tetragonal InTe
functional: DFT-PBE
cell volume (Z = 8): 538.5 Å³
volume per atom: 33.66 Å³

calcium oxide CaO2 (C2/c, #15)
functional: PET-OMAD-S+D3(BJ) (machine-learned potential)
cell volume (Z = 4): 145.5 Å³